Computed values

[r2SCAN] Pd3PtAg intermetallic (space group C2/m, monoclinic): ΔE_f = 0.0 eV/atom
[r2SCAN] Lu4Cu3ZnSn4 intermetallic (space group P6_3/mmc, hexagonal): ΔE_f = -0.6 eV/atom
[HSE06] Lu3GaAlN5 (lutetium gallium aluminum nitride) (space group I4mm, tetragonal): ΔE_f = -1.2 eV/atom
[r2SCAN] BiSnF7 (space group P21/c): ΔE_f = -2.7 eV/atom
[r2SCAN] Ba2Mg2BiSbH2 (space group P4mm), 1 + 1 superlattice: ΔE_f = -0.8 eV/atom
[vdW-DF3-opt2] Ge2SbTe2 (space group R3m): ΔE_f = -0.1 eV/atom
[LAK] Pt4Se (space group P-421c) (remark: doubtful: it includes the strain energy of another functional's geometry): ΔE_f = 0.1 eV/atom
[r2SCAN] NaAc2FeO6 (sodium actinium iron oxide) (space group Fm-3m, cubic) (remark: not the ground state): ΔE_f = -2.7 eV/atom
[r2SCAN] Fe8Ge2Si9 (space group P4/mmm, tetragonal), no spin: ΔE_f = -0.2 eV/atom
[r2SCAN+U] Eu4NiRe2O12 (space group R3m): ΔE_f = -2.5 eV/atom
[r2SCAN+rVV10] SiCO4 (space group P-3m1, trigonal): ΔE_f = -2.2 eV/atom
[PET-OMat-S (machine-learned potential)] Hf4InPtN2 (space group P-6m2): ΔE_f = -1.2 eV/atom
[r2SCAN] Pb6Se5Te (space group P-3m1, trigonal): ΔE_f = -0.6 eV/atom
[r2SCAN] Hf4AlSi (hafnium aluminum silicide) (space group I422, tetragonal): ΔE_f = -0.6 eV/atom
[rev-vdW-DF2] BiSn5Se6 (space group P21/m): ΔE_f = -0.4 eV/atom
[MACE-MPA-0 (machine-learned potential)] Pb5Se3Te2 (space group R3m): ΔE_f = -0.3 eV/atom
[r2SCAN] ScPd4Sn intermetallic (space group C2/m, monoclinic): ΔE_f = -0.7 eV/atom
[r2SCAN] Au2Hg3 intermetallic (space group P4_132, cubic): ΔE_f = 0.1 eV/atom
[r2SCAN] SrCaMg2Ni intermetallic (space group P4/mmm, tetragonal): ΔE_f = 0.0 eV/atom
[PBEsol] TiGe3O8 (space group P2/m, monoclinic): ΔE_f = -2.1 eV/atom
[r2SCAN] Ta2Ni7 intermetallic (space group C2/m, monoclinic): ΔE_f = -0.3 eV/atom
[r2SCAN+D3(BJ)] ordered Ga0.5Al0.5Sb (space group I-42d, tetragonal) (remark: doubtful: it includes the strain energy of another functional's geometry): ΔE_f = -0.2 eV/atom
[r2SCAN] La2Ga2Sn (space group Cmcm): ΔE_f = -0.8 eV/atom
[r2SCAN] MgTiF6 (space group Fm-3m): ΔE_f = -3.8 eV/atom
[PET-OMat-S (machine-learned potential)] CoNi12Au3 intermetallic (space group P4/mmm, tetragonal): ΔE_f = 0.1 eV/atom
[r2SCAN+rVV10] NaSc2Zr2C3Cl2 (space group R-3m): ΔE_f = -1.4 eV/atom
[r2SCAN] Hf4IrAs (space group P4/mcc): ΔE_f = -0.8 eV/atom
[r2SCAN] In2O (diindium monoxide) (space group Pn-3m, cubic): ΔE_f = -0.4 eV/atom
[r2SCAN+rVV10] Sn2Nb2O5 (tin niobium oxide) (space group P-1, triclinic): ΔE_f = -2.2 eV/atom
[vdW-DF2] BaCa3Mg4Bi4H4 (space group I4mm) (remark: doubtful: it includes the strain energy of another functional's geometry): ΔE_f = -0.6 eV/atom
[MACE-MPA-0 (machine-learned potential)] Pt6Te3Se (space group R3): ΔE_f = -0.2 eV/atom
[r2SCAN] CaCF (space group C2/m): ΔE_f = -2.2 eV/atom